At the r2SCAN level, Pr2Pt3Si5 in Ibam shows a states at the Fermi level per eV per atom of its element (Pr 5d) of 0.28, a states at the Fermi level per eV per atom of its element (Pt 5d) of 0.15 and a states at the Fermi level per eV per atom of its element (Si 3p) of 0.17. At the SOGGA level, BiCu₃S₄ in P4̄3m, cubic shows a volume of 19.5 Å³/atom. According to r²SCAN with HSE06 band edges, the a-ZrO₂/LuPt interface (remark: a learned potential made the glass; doubtful) has a hole barrier of 4.287 eV. At the r2SCAN level, Mg3Ni2RhIn3 in P-62m shows a quadrupole coupling size (In) of 112 MHz and a highest NQR line (In) of 18.6 MHz. According to r2SCAN, Ru₂LaAs₂ in I4/mmm, tetragonal has a resistivity at 300 K (a) of 170 μΩ cm and a resistivity at 300 K (c) of 44 μΩ cm. At the r2SCAN level, Rh₄NiMn₅ in P4/mmm, tetragonal shows a field gradient Vzz (Ni) of -4.16 ×10²¹ V/m², a field gradient's asymmetry (Ni) of 0.00, a quadrupole coupling size (Ni) of 16.3 MHz and a highest NQR line (Ni) of 8.14 MHz. According to r2SCAN, Au2InSb in P-6m2 has an interband ε2 (0.5 eV) of 49, an interband ε2 (0.75 eV) of 50, an interband ε2 (1 eV) of 33, an interband ε2 (1.25 eV) of 33, an interband ε2 (1.5 eV) of 35 and an interband ε2 (2 eV) of 32. At the r2SCAN level, ZnPtRuSc in Pmmm, orthorhombic shows an interband ε2 (3 eV) of 17 and an interband ε2 (5 eV) of 8.6. According to r²SCAN+rVV10, AmOBr in P4/nmm, tetragonal (at 300 kelvin) has a median speed (heat carriers along the worst direction) of 0.80 km/s and a median lifetime (heat carriers along the worst direction) of 12 ps. At the r²SCAN with HSE06 band edges level, a V_O center in Ge₃O₄ in P4₂/mbc, tetragonal (at (x, y, z) = (0.33, 0.83, 0.25), Wyckoff 8g) (remark: further charges may be stable) shows a transition level above valence band (-1/-2) of 2.31 eV and a transition level below conduction band (-1/-2) of 0.87 eV. According to r²SCAN with independent particles and G0W0's gap, Mg₁₈LuLiSe₁₆S₄ in P4/m, tetragonal has a Abbe number of 24.8, a spread of the onset of absorption between polarisations of 0.03 eV, an electronic permittivity by independent particles of 5.20, a limiting solar efficiency of a film 500 nm thick of 0.0 % and an absorption coefficient at 589 nm of 0.00 per μm. At the r²SCAN+U level, VMg₅O₆ in C2/m, monoclinic shows a hole mass (at 4° from a) of 7.4 m_e, a hole mass (at 4° from the normal to the ab plane) of 20 m_e and a hole mass (along b) of 22 m_e. At the r²SCAN+rVV10 level, Cmcm calcium sulfate (001) covered by P4̄m2 Ga₂AsP(112) [zincblende (110)] shows a work of separation of 0.20 J/m², a shortest distance across of 2.85 Å and an interface dipole of 0.09 eV. According to r²SCAN with HSE06 band edges, a Sr_Ga center in Ga₄Sr₃O₉ in P1̄, triclinic (crystallographic site 2i, (x, y, z) = (0.25, 0.75, 0.44)) has a transition level above valence band (+2/+1) of 1.02 eV, a transition level below conduction band (+2/+1) of 3.62 eV, a transition level above valence band (+1/0) of 1.27 eV, a transition level below conduction band (+1/0) of 3.36 eV, a transition level above valence band (0/-1) of 2.02 eV and a transition level below conduction band (0/-1) of 2.62 eV. According to r2SCAN, Al₄PdF₁₅ in C2, monoclinic (remark: the magnetic order is undecided) has a magnetic moment of 0.05 μB/atom. At the r2SCAN level, a (001)-oriented surface of insoluble anhydrite (CaSO₄) (outermost layer O, subsurface CaSO₂) shows an outer atoms move out from slab middle (O) of 0.00 Å.